Calculated properties

Compound; Functional; Remark; Electron barrier [eV]; Hole barrier [eV]
CuS2(110) contact on ScPdSb(110); r2SCAN+rVV10 with HSE06 band edges; this method failed a lab check: a barrier's change between two metals on one substrate; 0.59; -0.19
NiSi2/Ga2AsP(110) Schottky junction; r2SCAN with HSE06 band edges; "this method failed a lab check: a barrier's change between two contacts on one III–V crystal; this method failed a lab check: a barrier's change between two nitrides or other such compounds on Si or Ge"; 1.08; 0.732
RuO2(100) contact on CdF2(110); r2SCAN+rVV10 with HSE06 band edges; this method failed a lab check: a barrier's change between two metals on one substrate; 0.312; 4.91
TaRu(101) contact on ThOS(001); r2SCAN+rVV10 with HSE06 band edges; this method failed a lab check: a barrier's change between two metals on one substrate; -0.339; 2.19